First-principles data

r²SCAN gives NbW2MoB4 in Amm2 a magnetic moment of 0.00 μB per atom.
r²SCAN predicts that orthorhombic RuSb in Pnma, No. 62 has a magnetic moment of 0.00 μB per atom.